Cd3Ag2P10 in No. 160 by r2SCAN shifted to the HSE06 gap → calculated absorption onset relative to the band gap 0.18 eV, direct-transition absorption onset at α = 10 × 10⁴ cm⁻¹ 2.21 eV, α_dir(589 nm) 6.6 per μm, ideal solar cell efficiency for a 0.5 μm thick absorber with direct absorption only 24.7 %